Calculated properties

We ran r2SCAN-L on tetragonal Ru2TiSb (I4/mmm) and found that its unit cell volume is 124.6 Å³ and its number of formula units Z is 2.

We ran r2SCAN+rVV10 on monoclinic In2Ga4AsP3Bi2 (C2) and found that its volume of the unit cell is 616.2 Å³ and its number of atoms in the cell is 24.

When YCuC (P42/mmc) is calculated with r2SCAN+rVV10, the unit cell volume is 93.97 Å³, the number of formula units Z is 2 and the volume per atom is 15.66 Å³.

We ran r2SCAN meta-GGA on monoclinic Sb2Se2S (P21/m) and found that its conventional cell volume (10 atoms) is 281.3 Å³ and its volume per atom is 28.13 Å³.

We ran r2SCAN+rVV10 on Rb3LaU2Te6 (C2/m) and found that its unit-cell volume (Z = 2) is 947.3 Å³.

We ran HSE06 hybrid DFT on monoclinic NaMnF4 (C2/c) and found that its conventional cell volume is 327.8 Å³ and its number of atoms in the cell is 24.

We ran DFT (PBEsol) on cubic MnS (Fm-3m) (remark: not the ground state) and found that its cell volume is 122.5 Å³ and its number of atoms in the cell is 8.

We ran r2SCAN+U on ilmenite-type MgMnO3 and found that its cell volume V (hexagonal axes) is 290.1 Å³ and its number of atoms in the cell is 30.

We ran r2SCAN+rVV10 on Rb3BiZrO6 (C2) and found that its volume of the conventional unit cell is 403.7 Å³, its number of atoms in the cell is 22 and its volume per atom is 18.35 Å³.

When tetragonal TaMoO4 (I41md) is calculated with HSE06 hybrid DFT, the volume of the unit cell (24 atoms) is 283.7 Å³.

When NbCo2 (Immm) is calculated with PET-OMat-S (machine-learned potential), the conventional cell volume is 78.82 Å³, the number of formula units Z is 2 and the volume per atom is 13.14 Å³.

When tetragonal ZrOSe (P4/nmm) is calculated with r2SCAN+rVV10, the unit cell volume (6 atoms) is 102.0 Å³.